Simulation summary

With r²SCAN+rVV10, we obtain for InTe$_{6}$Tl$_{9}$ (I4/m, tetragonal) a d$_{NN}$(In–Te) of 2.97 angstrom and a d$_{NN}$(Tl–Te) of 3.17 angstrom.
With r²SCAN+rVV10, we obtain for C$_{16}$H$_{9}$ClF$_{3}$N$_{3}$O$_{2}$ (Pc, monoclinic) a d$_{NN}$(H–N) of 1.02 angstrom, a d$_{NN}$(C–H) of 1.08 angstrom, a d$_{NN}$(C–O) of 1.23 angstrom, a d$_{NN}$(C–N) of 1.31 angstrom, a d$_{NN}$(C–F) of 1.34 angstrom and a d$_{NN}$(O–N) of 1.36 angstrom.